First-principles data

[r2SCAN+rVV10] Gd6CoCl10 (space group P-1): volume of the unit cell = 468.4 Å³, number of formula units Z = 1
[hybrid DFT (HSE06)] CsScCdF6 (space group P312): volume of the unit cell = 187.6 Å³, number of atoms in the cell = 9
[hybrid DFT (HSE06)] Sr2ZnO2Cl2 (space group C2/m): unit cell volume = 290.2 Å³, number of formula units Z = 2, volume per atom = 20.73 Å³
[r2SCAN+rVV10] BaYAgSe3 (space group Cmcm): cell volume V (24 atoms) = 640.3 Å³
[hybrid DFT (HSE06)] TaNi (space group Cmcm): unit-cell volume = 113.9 Å³, number of atoms in the cell = 8
[PET-OMat-S (machine-learned potential)] MnFeSb (space group P4/nmm): conventional cell volume = 97.08 Å³, number of formula units Z = 2
[DFT (r2SCAN)] TiTaGe (space group P4/nmm): volume of the unit cell (Z = 2) = 102.5 Å³, volume per atom = 17.08 Å³
[MACE-MPA-0 (machine-learned potential)] La2LuAl3O9 (space group P-3m1): conventional cell volume (Z = 1) = 160.4 Å³, volume per atom = 10.69 Å³
[DFT (r2SCAN)] LaY2Au3 (space group P4/mmm): unit cell volume (Z = 1) = 145.2 Å³
[hybrid DFT (HSE06)] Rb4BiAsSb4 (space group Fmm2): unit-cell volume = 1753 Å³, number of formula units Z = 4
[DFT (PBEsol)] CdZn3SeTe3 (space group Amm2): unit cell volume = 446.9 Å³, number of formula units Z = 2, volume per atom = 27.93 Å³
[DFT (r2SCAN)] Fe4PtNi3 (space group R3m): cell volume (hexagonal axes) = 291.2 Å³, number of formula units Z = 3, volume per atom = 12.14 Å³
[DFT (r2SCAN)] YPt5Te (space group P4/mmm): unit cell volume = 128.8 Å³, number of formula units Z = 1
[r2SCAN+rVV10] C13H9FN4O4 (space group P-1): volume of the conventional unit cell (Z = 2) = 601.4 Å³
[r2SCAN+rVV10] RbOH·3H2O (space group P1): unit cell volume (24 atoms) = 216.5 Å³
[DFT (r2SCAN)] Cu2SO3 (space group P21/c): unit cell volume (Z = 4) = 274.0 Å³
[MACE-MPA-0 (machine-learned potential)] BaAgCuSe2 (space group Cmme): unit-cell volume = 512.0 Å³, number of formula units Z = 4
[DFT (PBEsol)] silicon carbide (SiC) (space group P3m1): conventional cell volume (Z = 3) = 64.69 Å³
[MACE-MPA-0+D3(BJ) (machine-learned potential)] BiAlO3 (space group R-3c): unit cell volume (hexagonal axes, Z = 6) = 328.0 Å³, volume per atom = 10.93 Å³
[DFT (PBE)] Cd4SeTe3 (space group I-42m): volume of the unit cell = 555.3 Å³, number of formula units Z = 2
[DFT (r2SCAN)] LaZnGa3 (space group I-4m2): volume of the conventional unit cell = 198.0 Å³, number of atoms in the cell = 10, volume per atom = 19.80 Å³
[DFT (r2SCAN)] Ag3Al (space group Pm-3m): unit cell volume (4 atoms) = 66.59 Å³
[DFT (PBEsol)] Al2SbP (space group Ima2): conventional cell volume = 787.1 Å³, number of formula units Z = 8, volume per atom = 24.60 Å³
[BEEF-vdW] B4 magnesium selenide: volume of the unit cell (4 atoms) = 108.6 Å³, volume per atom = 27.15 Å³
[PET-MAD-S 1.6 (machine-learned potential)] KAcTe2 (space group P63/mmc): conventional cell volume = 329.1 Å³, number of formula units Z = 2, volume per atom = 41.14 Å³
[rVV10] CuAuC8N6 (space group Cm) (remark: doubtful: it relaxed to a cell whose proportions differ from the given one's by over 8%): conventional cell volume (Z = 2) = 470.5 Å³
[Stillinger-Weber (force field)] Zn4TeSSe2 (space group Cm): unit cell volume = 754.2 Å³, number of formula units Z = 4, volume per atom = 23.57 Å³
[DFT (PBE)] cubic lead difluoride: cell volume (12 atoms) = 216.0 Å³
[TPSS] Ni2SSe (space group R-3m): unit cell volume (hexagonal axes) = 169.5 Å³, number of formula units Z = 3
[r2SCAN+rVV10] AgCd2InSe4 (space group I-42m): unit cell volume (Z = 2) = 448.5 Å³
[r2SCAN+rVV10] C24H18Cl4N2O8 (space group P-1): volume of the conventional unit cell (56 atoms) = 572.9 Å³, volume per atom = 10.23 Å³
[hybrid DFT (HSE06)] LiCuGa2Se2S2 (space group C2): volume of the unit cell = 335.2 Å³, number of formula units Z = 2